Task: estimate the HISS result for Ta3W2Nb [Cmm2].
Answer: unit cell volume 206.0 Å³ and number of formula units Z 2

Q: What does r²SCAN give for Ni4O3 [#10]?
A: The volume of the unit cell (7 atoms) is 67.20 Å³.

Task: estimate the PET-OMat-S (machine-learned potential) result for W2Mo [#65].
Answer: unit cell volume 192.5 Å³ and number of formula units Z 4

Q: What does HSE give for cubic Mg2Si?
A: The unit cell volume (12 atoms) is 253.5 Å³.

Q: What does r²SCAN give for Tm10Mn13C18 [I-43m]?
A: The cell volume (Z = 2) is 1009 Å³.

Task: estimate the r²SCAN result for PdCl2 [#205].
Answer: unit cell volume (12 atoms) 233.3 Å³

Task: estimate the r²SCAN result for Ta3NbN4O4 [#8].
Answer: volume of the unit cell 324.6 Å³ and number of formula units Z 2

Task: estimate the r²SCAN result for HfPdCu4 [#216].
Answer: unit cell volume 319.0 Å³, number of formula units Z 4 and volume per atom 13.29 Å³